First-principles data

* SrO (P63/mmc): HSE06 hybrid DFT magnetic moment per atom 0.0 μB per atom
* Bi5Ir2O12 (C2/m): r2SCAN meta-GGA (remark: has imaginary modes; may be too low, without LO-TO splitting) max. phonon frequency 623 cm⁻¹
* B19 VPt (#51), for T = 300 K: r2SCAN meta-GGA median v_g of heat-carrying phonons along the direction of lowest κ 1.9 km/s, median τ of heat-carrying phonons along the direction of lowest κ 27 ps
* BaAuAl3 (#63): r2SCAN meta-GGA N(E_F) 0.36 per eV per atom
* Na14Cd2O9 (#147), Cl_O, 1a position with (x, y, z) = (0, 0, 0): HSE06 hybrid DFT transition level ε(+1/0) measured from the VBM 2.79 eV, transition level ε(+1/0) measured down from the CBM 0.09 eV
* fergusonite lutetium orthotantalate (#15): HSE06 hybrid DFT theoretical density 9.775 g/cm3, mean distance to the closest neighbouring atom 1.952 Å, cell parameter a 6.912 Å, b 10.86 Å, c 5.022 Å, angle β between the conventional lattice vectors a and c 130.8 °; vs experiment: LuTaO4 (phase not stated): density 9.75 g/cm³
* Ba8O7 (Fm-3m): DFT-LDA (remark: the magnetic order is undecided) magnetic moment per atom 0.1 μB per atom
* CuNbF6 (#225): DFT (PBEsol) wavenumber of the lowest-lying optical phonon at the Brillouin zone centre (negative if imaginary) -66.05 cm⁻¹, birefringence Δn (n_e − n_o) 0.000
* potassium metaantimonate (#227), for T = 600 K: r2SCAN meta-GGA κ_L 2.0 W/m·K, lattice thermal conductivity κ_pure of isotopically pure material 2.0 W/m·K, lattice contribution to the thermal conductivity with 100 nm grains 1.9 W/m·K, thermal diffusivity α (lattice only) 0.74 mm²/s, constant-volume volumetric heat capacity ρc_v 2.67 MJ/(m³ K), heat-capacity-weighted anharmonic linewidth (% of frequency) 5.9
* K5Y2Si4O13F (#11): r2SCAN + spin-orbit coupling magnitude of the valence-band spin splitting 0.00 meV, valence-band spin-splitting strength α_v 0.00 eV Å, conduction-band spin splitting Δ_c 0.00 meV, spin-splitting parameter α of the conduction band 0.00 eV Å
* sodium hydride (#225), (100) slab, NaH-terminated, with NaH beneath, from the bulk band edges: r2SCAN meta-GGA surface EA 0.2 eV
* Sr2ZnIn2 (C2/m): r2SCAN meta-GGA compression modulus 35 GPa